{"compound": "MgRu5Y6", "space_group": "Immm, #71", "method": "DFT-r2SCAN", "average volume per atom [A^3/atom]": 20.4}
{"compound": "Ho6Zn23", "space_group": "Fm-3m, #225", "method": "DFT-r2SCAN", "ε″ (interband, 3 eV)": 18, "ε″ (interband, 5 eV)": 5.8}
{"compound": "TiFe3Ni12", "space_group": "P4/mmm", "method": "DFT-r2SCAN", "free-carrier plasma frequency [eV]": 3.71, "vF,rms [×10⁵ m/s]": 3.08, "resistivity–mean free path product (ρλ) [×10⁻¹⁶ Ω m²]": 15.4, "minimum plasma energy ħω_p [eV]": 2.66, "plasma frequency along the direction where it is highest [eV]": 4.14, "ρ0λ along the best axis [×10⁻¹⁶ Ω m²]": 12.8}
{"compound": "(100)-oriented Co2HgY6 surface", "space_group": "Immm, #71", "method": "DFT-r2SCAN", "surface energy [J/m2]": 1.07}
{"compound": "Ti3AuCN", "space_group": "P-3m1", "method": "DFT-r2SCAN", "DOS at EF with SOC [per eV per atom]": 0.28}
{"compound": "rock-salt ErSb", "method": "r²SCAN+rVV10", "DOS at EF with SOC [per eV per atom]": 0.11}
{"compound": "AlAsGaP", "space_group": "Pmm2, #25", "method": "PET-MAD-S 1.6 (machine-learned potential)", "average volume per atom [A^3/atom]": 21.6}
{"compound": "Mn2Ir3Al", "space_group": "Cmmm", "method": "DFT-r2SCAN", "enthalpy of formation [eV/atom]": -0.64}
{"compound": "Ca2Ir4Ge3Sb", "space_group": "P-4m2", "method": "DFT-r2SCAN", "ρλ along the worst axis [×10⁻¹⁶ Ω m²]": 31.2}
{"compound": "AlGaIr2", "space_group": "Fm-3m, #225", "method": "DFT-r2SCAN", "average Ir Bader charge [e]": -1.59, "average Ga Bader charge [e]": 0.90, "average Al Bader charge [e]": 2.27}
{"compound": "(001)-oriented double perovskite NiO6ReSr2 surface", "system": "terminated by half a layer of Sr2O2, with NiReO4 beneath", "method": "DFT-r2SCAN", "displacement of surface oxygen atoms away from the middle of the slab [angstrom]": -0.10, "displacement of surface strontium atoms away from the middle of the slab [angstrom]": -0.49}
{"compound": "Tl3InO6", "space_group": "R-3", "method": "DFT-r2SCAN", "5p-projected electron count per In site in the occupied bands": 0.7, "centre of gravity of the occupied In 5p states with respect to the top of the valence band [eV]": -2.71, "2p-projected electron count per O site in the occupied bands": 4.9, "centre of gravity of the occupied O 2p states with respect to the top of the valence band [eV]": -1.82}
{"compound": "FeSn(BO3)2", "space_group": "P-1", "method": "r²SCAN+U", "remark": "without LO-TO splitting", "top zone-centre optical mode [cm-1]": 1246}
{"compound": "GeSi11", "space_group": "P-4m2, #115", "method": "TPSS", "remark": "doubtful", "electron band mass [m_e]": 0.26}
{"compound": "TiVGeC", "space_group": "P63mc", "method": "DFT-r2SCAN", "R at λ = 450 nm [%]": 46, "R at λ = 550 nm [%]": 49, "R at λ = 633 nm [%]": 48, "R at λ = 650 nm [%]": 48}
{"compound": "Ge6NbTi2", "space_group": "C222, #21", "method": "DFT-r2SCAN", "average volume per atom [A^3/atom]": 15.9}
{"compound": "AgRh3Zn4", "space_group": "P4/mmm, #123", "method": "DFT-r2SCAN", "bulk modulus K [GPa]": 172}
{"compound": "zircon-type O4SiZr", "system": "P_Si-V_O associate", "method": "DFT-HSE06", "total spin moment for q = +3 [μB]": 0, "total spin moment for q = +1 [μB]": 0, "total spin moment for q = 0 [μB]": 1, "total spin moment for q = -3 [μB]": 0}
{"compound": "In3La2Rh2", "space_group": "C2/m, #12", "method": "DFT-r2SCAN", "elastic constant C46 [GPa]": -7.1}
{"compound": "C18H48GeSi4", "space_group": "R3, #146", "method": "r²SCAN+rVV10", "1s-projected electron count per H site in the occupied bands": 0.7, "centre of gravity of the occupied H 1s states with respect to the top of the valence band [eV]": -5.02}
{"compound": "F5FeSr", "space_group": "P21/c, #14", "method": "r²SCAN+U", "E_above_hull [meV per atom]": 30, "calculated density [g/cm^3]": 3.60}
{"compound": "Na3TeF", "space_group": "Pm-3m", "system": "+2.4% uniaxial strain along [111]", "method": "SCAN0", "calculated electronic band gap [eV]": 4.22}
{"compound": "Eu2Rh5B4", "space_group": "Fmmm", "method": "DFT-r2SCAN", "Bader volume averaged over Eu sites [Å3]": 17.6, "Bader volume averaged over Rh sites [Å3]": 16.6, "Bader volume averaged over B sites [Å3]": 8.9}
{"compound": "Zr2Cu5Al", "space_group": "Pbam", "method": "DFT-r2SCAN", "real part of the dielectric function at 633 nm": -4.6, "imaginary part of the dielectric function at 633 nm": 23}